Bi$_{3}$S$_{4}$Cl (#12); r2SCAN+rVV10; electric field gradient V$_{zz}$ at Cl -8.11 ×10²¹ V/m²; EFG asymmetry (Cl) 0.56; Cl quadrupolar coupling constant C$_{Q}$ (absolute value) 16.0 MHz; highest nuclear quadrupole resonance frequency of chlorine 8.41 MHz
SrZnNiF$_{6}$ (#163); r2SCAN+U; electric field gradient V$_{zz}$ at F -5.76 ×10²¹ V/m²; EFG asymmetry (F) 0.39
NaTlHgCl$_{4}$ (#11); r2SCAN+rVV10; electric field gradient V$_{zz}$ at Na -0.68 ×10²¹ V/m²; EFG asymmetry (Na) 0.03; Na quadrupolar coupling constant C$_{Q}$ (absolute value) 1.71 MHz; highest nuclear quadrupole resonance frequency of sodium 0.856 MHz; electric field gradient V$_{zz}$ at Tl -7.89 ×10²¹ V/m²; EFG asymmetry (Tl) 0.68
ScTiCu$_{4}$Zn$_{2}$ (#123); r²SCAN; electric field gradient V$_{zz}$ at Sc -0.38 ×10²¹ V/m²; EFG asymmetry (Sc) 0.00; Sc quadrupolar coupling constant C$_{Q}$ (absolute value) 2.02 MHz; highest nuclear quadrupole resonance frequency of scandium 0.434 MHz; electric field gradient V$_{zz}$ at Ti 0.03 ×10²¹ V/m²; electric field gradient V$_{zz}$ at Cu 0.48 ×10²¹ V/m²
K$_{2}$PtBr$_{4}$ (#123); r2SCAN+rVV10; electric field gradient V$_{zz}$ at K 0.35 ×10²¹ V/m²; EFG asymmetry (K) 0.80; K quadrupolar coupling constant C$_{Q}$ (absolute value) 0.512 MHz; highest nuclear quadrupole resonance frequency of potassium 0.282 MHz; electric field gradient V$_{zz}$ at Br 39.6 ×10²¹ V/m²; EFG asymmetry (Br) 0.09
C$_{8}$H$_{8}$CuN$_{2}$O$_{6}$ (#14); r2SCAN+rVV10; electric field gradient V$_{zz}$ at N -7.35 ×10²¹ V/m²; EFG asymmetry (N) 0.05; N quadrupolar coupling constant C$_{Q}$ (absolute value) 3.63 MHz; highest nuclear quadrupole resonance frequency of nitrogen 2.77 MHz; electric field gradient V$_{zz}$ at Cu -15.7 ×10²¹ V/m²; EFG asymmetry (Cu) 0.37
TaV (#194); r²SCAN; electric field gradient V$_{zz}$ at V -2.55 ×10²¹ V/m²; EFG asymmetry (V) 0.58; V quadrupolar coupling constant C$_{Q}$ (absolute value) 3.20 MHz; highest nuclear quadrupole resonance frequency of vanadium 0.662 MHz
Ca$_{2}$MgRhO$_{6}$ (#12); r²SCAN; electric field gradient V$_{zz}$ at Ca -2.49 ×10²¹ V/m²; EFG asymmetry (Ca) 0.48; Ca quadrupolar coupling constant C$_{Q}$ (absolute value) 2.46 MHz; highest nuclear quadrupole resonance frequency of calcium 0.514 MHz; electric field gradient V$_{zz}$ at Mg -0.34 ×10²¹ V/m²; EFG asymmetry (Mg) 0.45
CeBr$_{2}$Cl$_{2}$ (#13); r2SCAN+rVV10; electric field gradient V$_{zz}$ at Ce -5.41 ×10²¹ V/m²; EFG asymmetry (Ce) 0.91; electric field gradient V$_{zz}$ at Br 5.32 ×10²¹ V/m²; EFG asymmetry (Br) 0.42; Br quadrupolar coupling constant C$_{Q}$ (absolute value) 39.7 MHz; highest nuclear quadrupole resonance frequency of bromine 20.4 MHz
NiRh$_{2}$Sn$_{4}$ (#12); r²SCAN; electric field gradient V$_{zz}$ at Ni -3.15 ×10²¹ V/m²; EFG asymmetry (Ni) 0.83; Ni quadrupolar coupling constant C$_{Q}$ (absolute value) 12.3 MHz; highest nuclear quadrupole resonance frequency of nickel 6.84 MHz; electric field gradient V$_{zz}$ at Rh 4.88 ×10²¹ V/m²; EFG asymmetry (Rh) 0.38
Ca$_{2}$Pd$_{4}$GaSi$_{3}$ (#115); r²SCAN; electric field gradient V$_{zz}$ at Ca 1.03 ×10²¹ V/m²; EFG asymmetry (Ca) 0.17; Ca quadrupolar coupling constant C$_{Q}$ (absolute value) 1.01 MHz; highest nuclear quadrupole resonance frequency of calcium 0.216 MHz; electric field gradient V$_{zz}$ at Ga -3.63 ×10²¹ V/m²; EFG asymmetry (Ga) 0.00
LaMgMnSi2 (I-4m2); r²SCAN; electric field gradient V$_{zz}$ at Si 2.93 ×10²¹ V/m²; EFG asymmetry (Si) 0.10
NiCu (#164); r²SCAN; electric field gradient V$_{zz}$ at Ni -1.38 ×10²¹ V/m²; EFG asymmetry (Ni) 0.00; Ni quadrupolar coupling constant C$_{Q}$ (absolute value) 5.41 MHz; highest nuclear quadrupole resonance frequency of nickel 2.71 MHz; electric field gradient V$_{zz}$ at Cu -0.15 ×10²¹ V/m²; EFG asymmetry (Cu) 0.00
LiTlScBr$_{5}$ (#15); r2SCAN+rVV10; electric field gradient V$_{zz}$ at Li 0.036 ×10²¹ V/m²; EFG asymmetry (Li) 0.70; Li quadrupolar coupling constant C$_{Q}$ (absolute value) 0.035 MHz; highest nuclear quadrupole resonance frequency of lithium 0.019 MHz; electric field gradient V$_{zz}$ at Tl 13.2 ×10²¹ V/m²; EFG asymmetry (Tl) 0.60
Ag$_{2}$PdF$_{6}$ (#162); r²SCAN; electric field gradient V$_{zz}$ at Ag -3.03 ×10²¹ V/m²; EFG asymmetry (Ag) 0.00; electric field gradient V$_{zz}$ at F 21.0 ×10²¹ V/m²; EFG asymmetry (F) 0.25
Sr$_{3}$Pd$_{6}$Sn$_{2}$ (#229); r²SCAN; electric field gradient V$_{zz}$ at Sr 8.72 ×10²¹ V/m²; EFG asymmetry (Sr) 0.00; Sr quadrupolar coupling constant C$_{Q}$ (absolute value) 64.3 MHz; highest nuclear quadrupole resonance frequency of strontium 10.7 MHz; electric field gradient V$_{zz}$ at Pd 7.57 ×10²¹ V/m²; EFG asymmetry (Pd) 0.86
Cr$_{3}$FeAl$_{2}$ (#99); r²SCAN; electric field gradient V$_{zz}$ at Fe -1.67 ×10²¹ V/m²; EFG asymmetry (Fe) 0.00
K$_{2}$Cu$_{3}$PdF$_{12}$ (#5); r2SCAN+U; electric field gradient V$_{zz}$ at K -0.44 ×10²¹ V/m²; EFG asymmetry (K) 0.82; K quadrupolar coupling constant C$_{Q}$ (absolute value) 0.642 MHz; highest nuclear quadrupole resonance frequency of potassium 0.355 MHz
CuSnSbO6 (P42nm); r²SCAN; electric field gradient V$_{zz}$ at Sb -5.39 ×10²¹ V/m²; EFG asymmetry (Sb) 0.43; Sb quadrupolar coupling constant C$_{Q}$ (absolute value) 70.7 MHz; highest nuclear quadrupole resonance frequency of antimony 20.5 MHz
La$_{2}$Zn$_{15}$Ga$_{2}$ (#166); r²SCAN; electric field gradient V$_{zz}$ at La -0.40 ×10²¹ V/m²; EFG asymmetry (La) 0.00; La quadrupolar coupling constant C$_{Q}$ (absolute value) 1.99 MHz; highest nuclear quadrupole resonance frequency of lanthanum 0.426 MHz; electric field gradient V$_{zz}$ at Ga -6.26 ×10²¹ V/m²; EFG asymmetry (Ga) 0.00
LiTl2VBr6 (P-1); r2SCAN+U+rVV10; electric field gradient V$_{zz}$ at V 6.94 ×10²¹ V/m²; EFG asymmetry (V) 0.64; V quadrupolar coupling constant C$_{Q}$ (absolute value) 8.73 MHz; highest nuclear quadrupole resonance frequency of vanadium 1.79 MHz
CrRuPt$_{2}$ (#123); r²SCAN; electric field gradient V$_{zz}$ at Cr 1.02 ×10²¹ V/m²; EFG asymmetry (Cr) 0.00; Cr quadrupolar coupling constant C$_{Q}$ (absolute value) 3.71 MHz; highest nuclear quadrupole resonance frequency of chromium 1.86 MHz; EFG asymmetry (Ru) 0.00
V$_{2}$MoRh$_{3}$ (#123); r²SCAN; electric field gradient V$_{zz}$ at V 1.27 ×10²¹ V/m²; EFG asymmetry (V) 0.00; V quadrupolar coupling constant C$_{Q}$ (absolute value) 1.60 MHz; highest nuclear quadrupole resonance frequency of vanadium 0.343 MHz
Ba$_{3}$Ca$_{2}$Mg$_{7}$ (#166); r²SCAN; electric field gradient V$_{zz}$ at Ca -0.98 ×10²¹ V/m²; EFG asymmetry (Ca) 0.00; Ca quadrupolar coupling constant C$_{Q}$ (absolute value) 0.965 MHz; highest nuclear quadrupole resonance frequency of calcium 0.207 MHz
KY(CO$_{3}$)$_{2}$ (#15); r²SCAN; electric field gradient V$_{zz}$ at K 0.84 ×10²¹ V/m²; EFG asymmetry (K) 0.35; K quadrupolar coupling constant C$_{Q}$ (absolute value) 1.23 MHz; highest nuclear quadrupole resonance frequency of potassium 0.626 MHz; electric field gradient V$_{zz}$ at Y -3.82 ×10²¹ V/m²; EFG asymmetry (Y) 0.96
CdNpVO$_{6}$ (#15); r2SCAN+U; electric field gradient V$_{zz}$ at Cd -10.5 ×10²¹ V/m²; EFG asymmetry (Cd) 0.84; electric field gradient V$_{zz}$ at V -7.15 ×10²¹ V/m²; EFG asymmetry (V) 0.32; V quadrupolar coupling constant C$_{Q}$ (absolute value) 8.99 MHz; highest nuclear quadrupole resonance frequency of vanadium 1.91 MHz
TiVCr (Imma); r²SCAN; electric field gradient V$_{zz}$ at Ti -0.18 ×10²¹ V/m²; EFG asymmetry (Ti) 0.38; Ti quadrupolar coupling constant C$_{Q}$ (absolute value) 1.05 MHz; highest nuclear quadrupole resonance frequency of titanium 0.221 MHz; electric field gradient V$_{zz}$ at V -0.92 ×10²¹ V/m²; EFG asymmetry (V) 0.66
TlInGeSe$_{3}$ (#11); r2SCAN+rVV10; electric field gradient V$_{zz}$ at Ge -7.48 ×10²¹ V/m²; EFG asymmetry (Ge) 0.09; Ge quadrupolar coupling constant C$_{Q}$ (absolute value) 35.5 MHz; highest nuclear quadrupole resonance frequency of germanium 5.91 MHz
NbVCTe$_{2}$ (#156); r2SCAN+rVV10; electric field gradient V$_{zz}$ at Nb 0.78 ×10²¹ V/m²; EFG asymmetry (Nb) 0.00; Nb quadrupolar coupling constant C$_{Q}$ (absolute value) 6.07 MHz; highest nuclear quadrupole resonance frequency of niobium 1.01 MHz; electric field gradient V$_{zz}$ at V -0.62 ×10²¹ V/m²; EFG asymmetry (V) 0.00
Mg$_{2}$ZnTe$_{3}$ (#9); r2SCAN+rVV10; electric field gradient V$_{zz}$ at Zn -0.35 ×10²¹ V/m²; EFG asymmetry (Zn) 0.21; Zn quadrupolar coupling constant C$_{Q}$ (absolute value) 1.02 MHz; highest nuclear quadrupole resonance frequency of zinc 0.303 MHz
Tl6TaCl12 (R-3); r2SCAN+rVV10; electric field gradient V$_{zz}$ at Tl 10.2 ×10²¹ V/m²; EFG asymmetry (Tl) 0.42; electric field gradient V$_{zz}$ at Ta 1.19 ×10²¹ V/m²; EFG asymmetry (Ta) 0.00; Ta quadrupolar coupling constant C$_{Q}$ (absolute value) 91.2 MHz; highest nuclear quadrupole resonance frequency of tantalum 19.5 MHz
AuSn$_{3}$Te$_{2}$ (#139); r2SCAN+rVV10; electric field gradient V$_{zz}$ at Te -1.14 ×10²¹ V/m²; EFG asymmetry (Te) 0.00